Simulation summary

calcio-olivine (C2S), substitutional Al impurity at the Si site (Al(Si)), in the growth that favours it most / r2SCAN with HSE06 band edges (remark: further charges may be stable) / formation energy E_f of the defect with charge +1 for a Fermi level at the top of the valence band 1.46 eV / formation energy E_f of the defect with charge 0 for a Fermi level at the top of the valence band 1.10 eV / formation energy E_f of the defect with charge -1 for a Fermi level at the top of the valence band 2.97 eV
M-yttrium niobate, -2.25% biaxial strain in the (010) plane, other dimensions held / GGA-PBEsol / theoretical band gap Eg 3.54 eV [experimental value: unstrained YNbO4 (C2/c): optical gap 4.3 eV (luminescence excitation spectrum)]
Ca4Pd5As5 (Cmcm) / r2SCAN meta-GGA / dNN(Pd–As) 2.40 Å / dNN(Ca–As) 3.14 Å / dNN(Ca–Pd) 3.14 Å
Mn3CdCl8 (R-3m, No. 166) / r2SCAN+U+rVV10 / average QTAIM charge of Cd 1.21 e / average QTAIM charge of Mn 1.45 e / average QTAIM charge of Cl -0.70 e